Formula, Space group, Functional, Result, experiment
UPtBa₂S₆, I4/m, r²SCAN+rVV10 shifted to the HSE06 gap, refractive index at long wavelengths 2.91; electronic permittivity 8.46; refractive index at 589 nm 3.68; birefringence at long wavelengths 0.161; birefringence at 589 nm 0.542; onset of direct absorption at 1 per μm 2.08 eV, -
C₁₇H₁₄AgClN₂O₅, P2₁/m, r²SCAN+rVV10 shifted to the HSE06 gap, refractive index at long wavelengths 1.89; electronic permittivity 3.56; refractive index at 589 nm 2.00; birefringence at long wavelengths 0.742; birefringence at 589 nm 0.957; onset of direct absorption at 1 per μm 2.76 eV, -
C₂₀H₃₀Br₂Th, Fmm2, r²SCAN+rVV10 shifted to the HSE06 gap, refractive index at long wavelengths 1.73; electronic permittivity 3.01; refractive index at 589 nm 1.77; birefringence at long wavelengths 0.071; birefringence at 589 nm 0.082; Abbe number 27, -
PaFrF₆, R3̄, r²SCAN shifted to the HSE06 gap + spin-orbit coupling, refractive index at long wavelengths 1.52; electronic permittivity 2.30; refractive index at 589 nm 1.53; birefringence at long wavelengths 0.020; birefringence at 589 nm 0.021; Abbe number 72, -
NbCs₃PoS₃, R3m, r²SCAN shifted to the HSE06 gap + spin-orbit coupling, refractive index at long wavelengths 2.13; electronic permittivity 4.55; refractive index at 589 nm 2.35; birefringence at long wavelengths 0.101; birefringence at 589 nm 0.233; onset of direct absorption at 1 per μm 2.52 eV, -
C₈H₆AgF₆N₄P, Fdd2, r²SCAN+rVV10 shifted to the HSE06 gap, refractive index at long wavelengths 1.70; electronic permittivity 2.90; refractive index at 589 nm 1.75; birefringence at long wavelengths 0.236; birefringence at 589 nm 0.261; Abbe number 21, -
ordered Sr₁.₂₅Ca₀.₇₅Si, Pm, r²SCAN shifted to the HSE06 gap, refractive index at long wavelengths 3.51; electronic permittivity 12.3; refractive index at 589 nm 4.42; birefringence at long wavelengths 0.026; birefringence at 589 nm 0.929; onset of direct absorption at 1 per μm 0.86 eV, -
potassium hexafluorotechnetate(IV), P3̄m1, r²SCAN shifted to the HSE06 gap, refractive index at long wavelengths 1.54; electronic permittivity 2.37; refractive index at 589 nm 1.55; birefringence at long wavelengths 0.027; birefringence at 589 nm 0.028; Abbe number 60, -
Mo₃Se₄S₂, P3m1, r²SCAN+rVV10 shifted to the HSE06 gap, refractive index at long wavelengths 3.54; electronic permittivity 12.5; refractive index at 589 nm 4.39; birefringence at long wavelengths 0.806; birefringence at 589 nm 1.540; onset of direct absorption at 1 per μm 1.75 eV, -
SnKP, R3m, r²SCAN+rVV10 shifted to the HSE06 gap, refractive index at long wavelengths 2.86; electronic permittivity 8.21; refractive index at 589 nm 3.46; birefringence at long wavelengths 0.360; birefringence at 589 nm 0.540; onset of direct absorption at 1 per μm 1.83 eV, -
IrMgCa₂O₆, C2/m, r²SCAN shifted to the HSE06 gap, refractive index at long wavelengths 2.49; electronic permittivity 6.19; refractive index at 589 nm 3.29; birefringence at long wavelengths 0.108; birefringence at 589 nm 0.560; onset of direct absorption at 1 per μm 2.00 eV, -
Ba₂S₃, I4₁md, r²SCAN+rVV10 shifted to the HSE06 gap, refractive index at long wavelengths 2.20; electronic permittivity 4.86; refractive index at 589 nm 2.30; birefringence at long wavelengths 0.082; birefringence at 589 nm 0.091; onset of direct absorption at 1 per μm 2.60 eV, -
AlRbTe₂, I4/mcm, r²SCAN+rVV10 shifted to the HSE06 gap, refractive index at long wavelengths 2.38; electronic permittivity 5.69; refractive index at 589 nm 2.55; birefringence at long wavelengths 0.195; birefringence at 589 nm 0.241; onset of direct absorption at 1 per μm 3.36 eV, -
C₂₈H₂₂Cl₄N₂Pt, P1̄, r²SCAN+rVV10 shifted to the HSE06 gap, refractive index at long wavelengths 1.81; electronic permittivity 3.28; refractive index at 589 nm 1.87; birefringence at long wavelengths 0.136; birefringence at 589 nm 0.161; onset of direct absorption at 1 per μm 2.65 eV, -
TbSmK₂O₄, P2/m, r²SCAN shifted to the HSE06 gap, refractive index at long wavelengths 1.82; electronic permittivity 3.31; refractive index at 589 nm 1.85; birefringence at long wavelengths 0.082; birefringence at 589 nm 0.089; Abbe number 39, -
PbS, P63mc, r²SCAN+rVV10 shifted to the HSE06 gap, refractive index at long wavelengths 3.32; electronic permittivity 11.0; refractive index at 589 nm 3.90; birefringence at long wavelengths 0.259; birefringence at 589 nm 0.326; onset of direct absorption at 1 per μm 1.07 eV, "PbS (Fm-3m): refractive index = 4.2 (mean over infrared transmission region); PbS (cubic, Fm-3m): electronic permittivity = 17.2"
InTlLi₂Te₄, I4̄, r²SCAN shifted to the HSE06 gap + spin-orbit coupling, refractive index at long wavelengths 2.77; electronic permittivity 7.68; refractive index at 589 nm 3.57; birefringence at long wavelengths 0.000; birefringence at 589 nm 0.028; onset of direct absorption at 1 per μm 1.51 eV, -
PbRb₂Br₄, Pbam, r²SCAN shifted to the HSE06 gap + spin-orbit coupling, refractive index at long wavelengths 1.87; electronic permittivity 3.51; refractive index at 589 nm 1.95; birefringence at long wavelengths 0.046; birefringence at 589 nm 0.058; Abbe number 15, -
SeF, P1, r²SCAN+rVV10 shifted to the HSE06 gap, refractive index at long wavelengths 2.21; electronic permittivity 4.87; refractive index at 589 nm 2.63; birefringence at long wavelengths 0.510; birefringence at 589 nm 1.209; onset of direct absorption at 1 per μm 2.14 eV, -
PbTlSeI, R3m, r²SCAN+rVV10 shifted to the HSE06 gap, refractive index at long wavelengths 2.97; electronic permittivity 8.83; refractive index at 589 nm 3.56; birefringence at long wavelengths 0.146; birefringence at 589 nm 0.377; onset of direct absorption at 1 per μm 1.95 eV, -
Gd₂GeB₂O₈, Pbcn, r²SCAN shifted to the HSE06 gap, refractive index at long wavelengths 1.83; electronic permittivity 3.35; refractive index at 589 nm 1.85; birefringence at long wavelengths 0.038; birefringence at 589 nm 0.039; Abbe number 67, -
LiAc3V2O9, C2, r²SCAN+U shifted to the HSE06 gap, refractive index at long wavelengths 2.22; electronic permittivity 4.92; refractive index at 589 nm 2.31; birefringence at long wavelengths 0.063; birefringence at 589 nm 0.094; onset of direct absorption at 1 per μm 2.87 eV, -
ZrRb₂SeS₂, Cmcm, r²SCAN+rVV10 shifted to the HSE06 gap, refractive index at long wavelengths 2.15; electronic permittivity 4.63; refractive index at 589 nm 2.32; birefringence at long wavelengths 0.145; birefringence at 589 nm 0.283; onset of direct absorption at 1 per μm 2.49 eV, -
MnOHBr, C2/m, r²SCAN+U+rVV10 shifted to the HSE06 gap, refractive index at long wavelengths 1.86; electronic permittivity 3.47; refractive index at 589 nm 1.90; birefringence at long wavelengths 0.028; birefringence at 589 nm 0.032; Abbe number 35, -